Calculated properties

1. intermetallic Y2Mg2Ni15 (R-3m): DFT-r2SCAN magnetization M 0.3 Bohr magnetons per atom
2. terbium rhodium silicide (TbRhSi3) (I4mm): r2SCAN with spin–orbit coupling (remark: The undoped crystal's own electrons and holes change the coefficient by 10 μV/K or more up to 10²¹ per cm³ at 300 K, up to 10²¹ at 600 K and up to 10²¹ at 900 K, and the second set's often at heavier doping and lower temperature too. Those values hang on the overlap, and on giving electrons and holes the same relaxation time. In the DFT code and without spin-orbit coupling, HSE06 gives these bands no gap) thermoelectric power of the undoped crystal at 300 K 3 uV/K, thermoelectric power of the undoped crystal at 600 K 5 uV/K, thermoelectric power of the undoped crystal at 900 K 5 uV/K